CoNi$_3$Cu$_4$ intermetallic [P$\bar{4}$m2] by r2SCAN meta-GGA => unit cell volume 88.33 Å³, number of atoms in the cell 8
Sr5Te3SSe [Cm] by r2SCAN meta-GGA => unit cell volume 683.6 Å³, number of formula units Z 2
Al1 Cd1 S1 Sb1 [Cc] by r²SCAN+rVV10 => unit cell volume (Z = 4) 423.7 Å³
Zr$_2$CdZn$_6$ intermetallic [P6/mmm] by SG4 => cell volume V 149.8 Å³, number of atoms in the cell 9
NbW$_6$Al intermetallic [C2/m] by HISS => cell volume (16 atoms) 252.6 Å³
Gd1 K1 Na1 O5 Ta1 [P4/nmm] by MACE-MPA-0 (machine-learned potential) => unit cell volume (Z = 2) 276.8 Å³, volume per atom 15.38 Å³
PdCl2 [Pnnm] by DFT (PBE) => unit cell volume (6 atoms) 193.9 Å³
Ba1 Ca6 K1 La3 Sr1 [I4mm] by r2SCAN meta-GGA => unit cell volume 1117 Å³, number of atoms in the cell 24, volume per atom 46.53 Å³